PBEsol+DMFT gives MnAlPb (space group P4/nmm) (on the lattice of MnAlGe) an electronic specific heat coefficient of 49.35 mJ/(mol K²).
DFT (r2SCAN) gives Cu4 Ge4 Mg3 (space group Immm, #71) an energy above hull (E$_{hull}$) of 58 meV per atom, a cohesive energy per atom of 3.40 eV per atom, a total density of states (TDOS) at E$_F$ of 0.28 per eV per atom, a band value of the electronic specific heat coefficient of 7.4 mJ/(mol K²) and a mass per unit volume of 5.84 g cm⁻³.